formula, symmetry, case, functional, percentage ratio of third-order to harmonic forces under classical thermal sampling, four-phonon share of heat-carrying phonon scattering in per cent, wave-like tunneling share of κL in percent
Na2Cu2TeO6, C2/m, at 300 K, r²SCAN, 15, 9, 5